DFT results

## BaLuCo$_4$O$_7$ [Pna2$_1$, no. 33]
r²SCAN+U results
magnetic moment per atom: 0.1 μB/atom

## La$_3$Sm$_9$Sc$_7$Ga$_9$Al$_3$SbO$_{48}$ [R3, no. 146]
r2SCAN meta-GGA results
remark: 4f moments left out
magnetic moment per atom: 0.0 μB/atom

## NiS2O6F2 [P-3]
r²SCAN+U+rVV10 results
magnetic moment per atom: 0.2 μB/atom

## Ni(SCN)$_2$ [C2/m, no. 12]
r²SCAN+rVV10 results
magnetic moment per atom: 0.0 μB/atom

## Hg2UF6 [P-31m]
r²SCAN+rVV10 results
magnetic moment per atom: 0.1 μB/atom

## Ce3AlVS7 [P63]
r2SCAN meta-GGA results
magnetic moment per atom: 0.0 μB/atom

## Cr$_2$TeO$_6$ [P4$_2$/mnm, no. 136], spin-polarized, FM
WC results
magnetic moment per atom: 0.7 μB/atom

## Cs$_3$AmSb$_2$O$_6$ [P-3m1, no. 164]
r2SCAN meta-GGA results
magnetic moment per atom: 0.5 μB/atom

## As$_2$Cl$_4$ [P-1, no. 2]
rev-vdW-DF2 results
magnetic moment per atom: 0.0 μB/atom

## C14H28CoNa2O20 [P-1, No. 2]
r²SCAN+U+rVV10 results
magnetic moment per atom: 0.0 μB/atom

## Cu(HSO$_4$)$_2$ [P2$_1$/c, no. 14]
r2SCAN meta-GGA results
magnetic moment per atom: 0.1 μB/atom

## KCoMnS$_3$ [P2$_1$/m, no. 11]
r2SCAN meta-GGA results
magnetic moment per atom: 0.0 μB/atom

## Na$_2$SrTeI$_2$ [Ibam, no. 72]
r²SCAN+rVV10 results
magnetic moment per atom: 0.0 μB/atom

## PuIn$_2$Bi [P4/mmm, no. 123]
r²SCAN+rVV10 results
magnetic moment per atom: 0.0 μB/atom

## perovskite MnVO3 [Pnma]
r²SCAN+U results
magnetic moment per atom: 0.0 μB/atom

## BaMnP$_2$S$_8$ [P-3, no. 147]
r2SCAN meta-GGA results
magnetic moment per atom: 0.2 μB/atom